DFT results

DFT-r2SCAN gives La2Ti4O11 (C2/c) an average QTAIM atomic volume of La of 18.1 Å3, an average QTAIM atomic volume of Ti of 7.1 Å3 and an average QTAIM atomic volume of O of 13.7 Å3. DFT-r2SCAN gives HfSiAs (P4/nmm) an average QTAIM atomic volume of Hf of 13.3 Å3, an average QTAIM atomic volume of Si of 17.8 Å3 and an average QTAIM atomic volume of As of 21.9 Å3. DFT-r2SCAN gives Pd5In3 (Pbam) an average QTAIM atomic volume of Pd of 17.5 Å3 and an average QTAIM atomic volume of In of 15.4 Å3. DFT-r2SCAN predicts that LuPt (Pnma) has an average QTAIM atomic volume of Lu of 14.4 Å3 and an average QTAIM atomic volume of Pt of 27.0 Å3. DFT-r2SCAN gives Ni2RuIr2 (Immm) an average QTAIM atomic volume of Ni of 10.3 Å3, an average QTAIM atomic volume of Ru of 12.5 Å3 and an average QTAIM atomic volume of Ir of 15.3 Å3. DFT-r2SCAN predicts that Mn3RhPt12 (P4/mmm) has an average QTAIM atomic volume of Mn of 9.5 Å3, an average QTAIM atomic volume of Rh of 13.4 Å3 and an average QTAIM atomic volume of Pt of 16.5 Å3. DFT-r2SCAN gives Pd9Au2In (P4/mmm) an average QTAIM atomic volume of Pd of 15.5 Å3, an average QTAIM atomic volume of Au of 17.3 Å3 and an average QTAIM atomic volume of In of 14.2 Å3. DFT-r2SCAN predicts that Sr3In2Sn2 (Immm) has an average QTAIM atomic volume of Sr of 22.9 Å3, an average QTAIM atomic volume of In of 35.9 Å3 and an average QTAIM atomic volume of Sn of 49.3 Å3. DFT-r2SCAN gives Cu4Au5In (P4/mmm) an average QTAIM atomic volume of Cu of 10.9 Å3, an average QTAIM atomic volume of Au of 19.0 Å3 and an average QTAIM atomic volume of In of 16.6 Å3. r2SCAN+rVV10 predicts that C8H10BaN2O7 (C2/c) has an average QTAIM atomic volume of Ba of 24.2 Å3, an average QTAIM atomic volume of C of 6.3 Å3, an average QTAIM atomic volume of O of 17.1 Å3, an average QTAIM atomic volume of N of 10.4 Å3 and an average QTAIM atomic volume of H of 4.8 Å3. DFT-r2SCAN gives AgAu3Zn4 (R-3m) an average QTAIM atomic volume of Ag of 16.8 Å3, an average QTAIM atomic volume of Au of 20.4 Å3 and an average QTAIM atomic volume of Zn of 11.7 Å3. DFT-r2SCAN predicts that Sc2Ir12P7 (P-6) has an average QTAIM atomic volume of Sc of 10.3 Å3, an average QTAIM atomic volume of Ir of 16.8 Å3 and an average QTAIM atomic volume of P of 11.9 Å3. r2SCAN+U gives AgFeV2O7 (P-1) an average QTAIM atomic volume of Ag of 18.0 Å3, an average QTAIM atomic volume of Fe of 7.6 Å3, an average QTAIM atomic volume of V of 7.5 Å3 and an average QTAIM atomic volume of O of 14.5 Å3. DFT-r2SCAN predicts that Sc4IrBi (P2_1/m) has an average QTAIM atomic volume of Sc of 14.3 Å3, an average QTAIM atomic volume of Ir of 34.7 Å3 and an average QTAIM atomic volume of Bi of 41.4 Å3. r2SCAN+rVV10 gives Y6RuCl10 (P-1) an average QTAIM atomic volume of Y of 15.9 Å3, an average QTAIM atomic volume of Ru of 34.5 Å3 and an average QTAIM atomic volume of Cl of 32.6 Å3. DFT-r2SCAN predicts that ZrTi2Zn9 (R-3m) has an average QTAIM atomic volume of Zr of 16.7 Å3, an average QTAIM atomic volume of Ti of 12.8 Å3 and an average QTAIM atomic volume of Zn of 15.3 Å3. DFT-r2SCAN gives LaY6Ni3 (Cmc2_1) an average QTAIM atomic volume of La of 30.7 Å3, an average QTAIM atomic volume of Y of 21.4 Å3 and an average QTAIM atomic volume of Ni of 32.6 Å3. DFT-r2SCAN gives Pd3Au2In3 (P6_3/mcm) an average QTAIM atomic volume of Pd of 18.3 Å3, an average QTAIM atomic volume of Au of 18.9 Å3 and an average QTAIM atomic volume of In of 19.1 Å3. DFT-r2SCAN predicts that NiPdAs (Pnma) has an average QTAIM atomic volume of Ni of 10.6 Å3, an average QTAIM atomic volume of Pd of 16.0 Å3 and an average QTAIM atomic volume of As of 15.8 Å3. DFT-r2SCAN predicts that Hf2ZrNi2AuZn3 (Amm2) has an average QTAIM atomic volume of Hf of 14.3 Å3, an average QTAIM atomic volume of Zr of 14.2 Å3, an average QTAIM atomic volume of Ni of 17.7 Å3, an average QTAIM atomic volume of Au of 22.0 Å3 and an average QTAIM atomic volume of Zn of 14.9 Å3. DFT-r2SCAN predicts that ZrTiMn (Imma) has an average QTAIM atomic volume of Zr of 18.3 Å3, an average QTAIM atomic volume of Ti of 15.3 Å3 and an average QTAIM atomic volume of Mn of 21.1 Å3. DFT-r2SCAN predicts that V5Ga2C3 (R-3m) has an average QTAIM atomic volume of V of 9.0 Å3, an average QTAIM atomic volume of Ga of 17.8 Å3 and an average QTAIM atomic volume of C of 10.5 Å3. DFT-r2SCAN predicts that Mg3Cu4Ga4 (Immm) has an average QTAIM atomic volume of Mg of 6.7 Å3, an average QTAIM atomic volume of Cu of 20.2 Å3 and an average QTAIM atomic volume of Ga of 18.8 Å3. DFT-r2SCAN gives Ba2Rh6SnAs (R-3) an average QTAIM atomic volume of Ba of 25.9 Å3, an average QTAIM atomic volume of Rh of 19.6 Å3, an average QTAIM atomic volume of Sn of 23.1 Å3 and an average QTAIM atomic volume of As of 17.9 Å3. DFT-r2SCAN predicts that trolleite (Al4(PO4)3(OH)3) has an average QTAIM atomic volume of Al of 3.2 Å3, an average QTAIM atomic volume of H of 2.0 Å3, an average QTAIM atomic volume of P of 2.6 Å3 and an average QTAIM atomic volume of O of 14.1 Å3. r2SCAN+U predicts that FeV5(PO4)6 (P1) has an average QTAIM atomic volume of Fe of 7.5 Å3, an average QTAIM atomic volume of V of 8.3 Å3, an average QTAIM atomic volume of P of 2.8 Å3 and an average QTAIM atomic volume of O of 14.9 Å3. DFT-r2SCAN predicts that Y2H2TeSe (P-3m1) has an average QTAIM atomic volume of Y of 14.6 Å3, an average QTAIM atomic volume of H of 8.2 Å3, an average QTAIM atomic volume of Te of 34.4 Å3 and an average QTAIM atomic volume of Se of 29.2 Å3. DFT-r2SCAN gives VCoNi2 (Amm2) an average QTAIM atomic volume of V of 9.1 Å3, an average QTAIM atomic volume of Co of 11.4 Å3 and an average QTAIM atomic volume of Ni of 11.5 Å3. r2SCAN+U gives CaMn2(P2O7)2 (P1) an average QTAIM atomic volume of Ca of 12.4 Å3, an average QTAIM atomic volume of Mn of 8.4 Å3, an average QTAIM atomic volume of P of 2.8 Å3 and an average QTAIM atomic volume of O of 15.1 Å3. r2SCAN+U gives Li2CoCrO4 (P2/m) an average QTAIM atomic volume of Li of 2.9 Å3, an average QTAIM atomic volume of Co of 7.2 Å3, an average QTAIM atomic volume of Cr of 7.3 Å3 and an average QTAIM atomic volume of O of 11.6 Å3. DFT-r2SCAN gives BaNiSc2S4 (Cmcm) an average QTAIM atomic volume of Ba of 24.1 Å3, an average QTAIM atomic volume of Ni of 12.5 Å3, an average QTAIM atomic volume of Sc of 10.6 Å3 and an average QTAIM atomic volume of S of 25.7 Å3. DFT-r2SCAN gives sodium hexafluorostannate (P4_2/mnm) an average QTAIM atomic volume of Na of 8.2 Å3, an average QTAIM atomic volume of Sn of 9.3 Å3 and an average QTAIM atomic volume of F of 17.0 Å3.